Computed values

Compound	Symmetry	System	Theory	Wavenumber below which vibrational modes carry 50% of the heat current [cm^-1]	Wavenumber below which vibrational modes carry 90% of the heat current [cm^-1]
beta-CaAlF5	-	at a temperature of 300 K	DFT-r2SCAN	80	422
Y2Ge2O7	P43212	at 300 K	DFT-r2SCAN	62	125